DFT results

Task: estimate the PBEsol result for monoclinic La₂S₃ (P2₁/m, No. 11).
Answer: unit cell volume (Z = 2) 260.4 Å³

Task: estimate the BLYP result for B2 LaAg.
Answer: unit cell volume 59.76 Å³ and number of formula units Z 1

Task: estimate the r2SCAN result for Rh2Ni2Mg3In (Fmmm).
Answer: unit cell volume 467.5 Å³ and number of atoms in the cell 32

Q: What does PBEsol give for Ag2Se (P212121)?
A: The unit cell volume is 228.7 Å³ and the number of atoms in the cell is 12.

Task: estimate the PBE+D3(BJ) result for B1 KI.
Answer: unit cell volume (Z = 4) 343.5 Å³

Task: estimate the MACE-MPA-0 (machine-learned potential) result for tetragonal LaLuNb₂O₈ (I-4, No. 82).
Answer: unit cell volume (24 atoms) 320.1 Å³

Q: What does r2SCAN give for orthorhombic KNaCd₂BiAs (Imm2, No. 44)?
A: The unit cell volume (24 atoms) is 698.8 Å³.

Task: estimate the PET-OMAD-S (machine-learned potential) result for Cs3RbBr4 (Pm-3m).
Answer: unit cell volume 360.5 Å³ and number of atoms in the cell 8

Q: What does PBE give for orthorhombic SmRhGe (Pnma, No. 62)?
A: The unit cell volume (12 atoms) is 236.8 Å³.

Task: estimate the MACE-MPA-0 (machine-learned potential) result for tetragonal Ag₂CuSiTe₄ (I-42m, No. 121).
Answer: unit cell volume 477.1 Å³ and number of atoms in the cell 16

Q: What does PET-OMat-S (machine-learned potential) give for RuIr3Si8 (C2/m)?
A: The unit cell volume is 374.6 Å³ and the number of formula units Z is 2.

Q: What does r2SCAN+rVV10 give for SbO2F (C2/c)?
A: The unit cell volume (16 atoms) is 196.3 Å³.

Q: What does PBEsol give for orthorhombic KGaS₂ (Pna2₁, No. 33)?
A: The unit cell volume is 405.6 Å³ and the number of atoms in the cell is 16.

Task: estimate the r2SCAN result for monoclinic Cs₂In₂As₃ (C2/m, No. 12).
Answer: unit cell volume 1014 Å³ and number of formula units Z 4

Q: What does r2SCAN give for rhombohedral Zr₂BC (R-3m, No. 166)?
A: The unit cell volume (hexagonal axes) is 166.6 Å³ and the number of formula units Z is 3.

Task: estimate the r2SCAN result for orthorhombic V₅CuB₆ (Pmmn, No. 59).
Answer: unit cell volume 213.4 Å³, number of atoms in the cell 24 and volume per atom 8.890 Å³

Q: What does r2SCAN+rVV10 give for monoclinic LaHfSbO₆ (P2/c, No. 13)?
A: The unit cell volume (Z = 4) is 472.0 Å³.

Q: What does PBEsol give for WCu12 (Im-3)?
A: The unit cell volume (Z = 2) is 321.2 Å³.

Q: What does r2SCAN give for NaCu3Te2 (R-3m)?
A: The unit cell volume (hexagonal axes, 18 atoms) is 371.2 Å³.

Task: estimate the PBEsol result for hexagonal Ni₆SiGe₂ (P-6, No. 174).
Answer: unit cell volume 101.2 Å³, number of formula units Z 1 and volume per atom 11.25 Å³

Task: estimate the r2SCAN+rVV10 result for orthorhombic ThRuC₂ (Amm2, No. 38).
Answer: unit cell volume (Z = 2) 115.0 Å³ and volume per atom 14.37 Å³

Q: What does PBEsol give for trigonal NbHf₂SiC₄ (P3m1, No. 156)?
A: The unit cell volume is 110.6 Å³ and the number of formula units Z is 1.

Task: estimate the PBEsol result for tetragonal Co₄AgAl₅ (P4/mmm, No. 123).
Answer: unit cell volume 121.9 Å³ and number of formula units Z 1

Task: estimate the PET-OMAD-S (machine-learned potential) result for cubic TiAu₂Al (Fm-3m, No. 225).
Answer: unit cell volume (Z = 4) 258.8 Å³ and volume per atom 16.18 Å³

Q: What does PET-OMAD-S (machine-learned potential) give for tetragonal Ta₄BC (P4/nbm, No. 125)?
A: The unit cell volume is 156.1 Å³ and the number of formula units Z is 2.

Q: What does r2SCAN give for LaTi4Pd2 (Pmmn)?
A: The unit cell volume (Z = 10) is 1345 Å³.

Q: What does HSE06 give for Li2TiO3 (Imm2)?
A: The unit cell volume is 103.0 Å³ and the number of formula units Z is 2.

Task: estimate the rev-vdW-DF2 result for monoclinic ordered Sb₂S₀.₅Se₁.₅Te (Cm, No. 8).
Answer: unit cell volume 567.1 Å³ and number of atoms in the cell 20

Q: What does rMS-RPBEl give for Mg3CdO4 (P4/mmm)?
A: The unit cell volume is 87.43 Å³ and the number of formula units Z is 1.

Task: estimate the r2SCAN+rVV10 result for orthorhombic La₄C₂Cl₅ (Immm, No. 71).
Answer: unit cell volume 538.8 Å³ and number of formula units Z 2

Q: What does PBEsol give for Li4CaBi2 (C2/m)?
A: The unit cell volume is 317.6 Å³ and the number of atoms in the cell is 14.

Q: What does PBEsol give for orthorhombic Li₂SOH₂ (Pmn2₁, No. 31)?
A: The unit cell volume (Z = 2) is 128.4 Å³ and the volume per atom is 10.70 Å³.